Computed values

- Ag2ZrF8 [P-3m1]: DFT (r2SCAN) formation energy -2.44 eV/atom
- palladium platinum antimonide (Pd8PtSb2) [C2/m, No. 12]: DFT (r2SCAN) formation energy -0.28 eV/atom
- In4Al4P6SbAs [Cm]: DFT (r2SCAN) formation energy -0.44 eV/atom
- Nb-V-Mo compound Nb3V2Mo [Cmmm, No. 65]: DFT (r2SCAN) formation energy -0.03 eV/atom
- CLa3S2 [C2/c, No. 15]: DFT (r2SCAN) formation energy -1.71 eV/atom
- In31MnS32Te16 [Cm, No. 8]: r²SCAN+rVV10 formation energy -0.61 eV/atom
- Sr5Co2F16 [Ccce]: r²SCAN+U formation energy -3.52 eV/atom
- ScZr2NiCu2Al3 [Amm2]: DFT (r2SCAN) formation energy -0.56 eV/atom
- biphosphammite (H6NO4P): r²SCAN+rVV10 formation energy -1.29 eV/atom [lab value: formation enthalpy -1.2481 eV/atom (single crystal, 298.15 K, relative to white phosphorus)]
- barium neodymium platinum oxide (BaNd2PtO5) [P4/mbm, No. 127]: DFT (r2SCAN) formation energy -2.87 eV/atom
- CMgN2 [I-42d, No. 122]: optB88-vdW formation energy -0.63 eV/atom [lab value: CMgN2 (R-3m): formation enthalpy -60.3 kcal/mol (298 K)]
- AsB4NP2 [Pm, No. 6]: PET-OMAD-S (machine-learned potential) formation energy -0.24 eV/atom
- YGe3N5 [C2]: DFT (r2SCAN) formation energy -0.50 eV/atom
- Lu-Pd compound Lu7Pd6 [Pmm2, No. 25]: r²SCAN+rVV10 formation energy -0.82 eV/atom
- Sc2Pd [Pnma]: DFT (r2SCAN) formation energy -0.65 eV/atom
- B1 BrK: r²SCAN+rVV10 formation energy -1.98 eV/atom [lab value: formation enthalpy -394 kJ/mol (298 K)]